| Crystal | Symmetry | Theory | Result | experiment |
|---|---|---|---|---|
| La<sub>3</sub>PSe<sub>3</sub> | Pm-3m | r2SCAN+rVV10 | crystal density 5.18 g/cc; E<sub>hull</sub> (compound itself excluded from the hull) 151 meV per atom; cohesive energy 5.53 eV/atom | - |
| BaGa2GeS6 | P1 | DFT-r2SCAN | crystal density 3.80 g/cc; E<sub>hull</sub> (compound itself excluded from the hull) -9 meV per atom; cohesive energy 4.04 eV/atom | BaGa2GeS6 (trigonal, R3): density = 3.902 g/cm³ (calculated from lattice parameters, X-ray) |
| half-Heusler MgPtSb | F-43m | DFT-r2SCAN | crystal density 9.09 g/cc; E<sub>hull</sub> (compound itself excluded from the hull) -101 meV per atom; cohesive energy 4.10 eV/atom; density of states at the Fermi energy 0.40 per eV per atom | - |
| BaCdGe | Pnma | DFT-PBE | crystal density 6.18 g/cc; E<sub>hull</sub> (compound itself excluded from the hull) -28 meV per atom; cohesive energy 2.61 eV/atom; density of states at the Fermi energy 0.069 per eV per atom | - |
| PbV<sub>2</sub>O<sub>6</sub> | C2/m | r2SCAN+rVV10 | crystal density 5.16 g/cc; cohesive energy 5.65 eV/atom | PbV2O6 (Pnma): density = 5.88 g/cm³ |
| Th<sub>3</sub>C<sub>2</sub>Te | P-3m1 | DFT-PBEsol | crystal density 10.54 g/cc; density of states at the Fermi energy 0.38 per eV per atom | - |
| LiCo<sub>2</sub>O<sub>3</sub> | Immm | DFT-r2SCAN | crystal density 5.45 g/cc; E<sub>hull</sub> (compound itself excluded from the hull) 126 meV per atom; cohesive energy 4.70 eV/atom; density of states at the Fermi energy 0.23 per eV per atom | - |
| La<sub>2</sub>Co<sub>4</sub>SnGe<sub>3</sub> | P4mm | DFT-r2SCAN | crystal density 7.84 g/cc; cohesive energy 4.61 eV/atom | - |
| KNbWO6 | P2 | DFT-r2SCAN | crystal density 5.61 g/cc; E<sub>hull</sub> (compound itself excluded from the hull) -9 meV per atom; cohesive energy 6.19 eV/atom | - |
| HfTiNb2 | Fm-3m | DFT-r2SCAN | crystal density 9.16 g/cc; E<sub>hull</sub> (compound itself excluded from the hull) 149 meV per atom; density of states at the Fermi energy 1.55 per eV per atom | - |
| B2 Cu1 P1 S2 | I-4m2, tetragonal | DFT-PBE | crystal density 3.68 g/cc; E<sub>hull</sub> (compound itself excluded from the hull) 81 meV per atom; cohesive energy 4.56 eV/atom | - |
| PbAl<sub>2</sub>I<sub>2</sub>Br<sub>6</sub> | C2/m | rev-vdW-DF2 | crystal density 4.13 g/cc; E<sub>hull</sub> (compound itself excluded from the hull) 34 meV per atom | - |
| Fe<sub>2</sub>O<sub>3</sub> | C2/m | r2SCAN+U+rVV10 | crystal density 4.82 g/cc; E<sub>hull</sub> (compound itself excluded from the hull) 57 meV per atom | Fe2O3 (α (hematite), R-3c): density = 5.26 g/cm³ |
| LiInSiO<sub>4</sub> | Pnma | r2SCAN+rVV10 | crystal density 4.65 g/cc; E<sub>hull</sub> (compound itself excluded from the hull) -11 meV per atom; cohesive energy 5.47 eV/atom | - |
| BaCa<sub>3</sub>Cu | Cmcm | DFT-r2SCAN | crystal density 2.69 g/cc; E<sub>hull</sub> (compound itself excluded from the hull) 23 meV per atom; cohesive energy 2.46 eV/atom; density of states at the Fermi energy 0.88 per eV per atom | - |
| LaNi<sub>4</sub>Ga | Cmmm | DFT-r2SCAN | crystal density 8.43 g/cc; cohesive energy 4.64 eV/atom; density of states at the Fermi energy 0.376 per eV per atom | - |
| Sc2VMoC4 | P-6m2 | DFT-r2SCAN | crystal density 5.44 g/cc; E<sub>hull</sub> (compound itself excluded from the hull) -34 meV per atom; cohesive energy 6.69 eV/atom; density of states at the Fermi energy 0.26 per eV per atom | - |
| Ba<sub>2</sub>BiAt | I4<sub>1</sub>/amd | r2SCAN+rVV10 | crystal density 6.15 g/cc; E<sub>hull</sub> (compound itself excluded from the hull) 14 meV per atom | - |
| Mg<sub>3</sub>Au<sub>2</sub>In<sub>3</sub> | Pn-3m | DFT-r2SCAN | crystal density 8.17 g/cc; cohesive energy 2.61 eV/atom; density of states at the Fermi energy 0.31 per eV per atom | - |
| Fr6PtS2 | P-3m1 | r2SCAN+rVV10 | crystal density 6.41 g/cc; E<sub>hull</sub> (compound itself excluded from the hull) 41 meV per atom | - |
| CdSiTe<sub>3</sub> | C2/m | vdW-DF3-opt2 | crystal density 5.25 g/cc; E<sub>hull</sub> (compound itself excluded from the hull) 51 meV per atom | - |
| NaInSn2 | P212121 | DFT-r2SCAN | crystal density 5.19 g/cc; E<sub>hull</sub> (compound itself excluded from the hull) -60 meV per atom; cohesive energy 2.71 eV/atom | - |
| Mn<sub>16</sub>Al<sub>26</sub>Pb<sub>5</sub> | P4/mmm | DFT-r2SCAN | crystal density 5.72 g/cc; E<sub>hull</sub> (compound itself excluded from the hull) 32 meV per atom; cohesive energy 3.61 eV/atom; density of states at the Fermi energy 0.42 per eV per atom | - |
| Sc2RuTe2 | I-42d | DFT-r2SCAN | crystal density 6.35 g/cc; E<sub>hull</sub> (compound itself excluded from the hull) 140 meV per atom; cohesive energy 4.77 eV/atom; density of states at the Fermi energy 0.09 per eV per atom | - |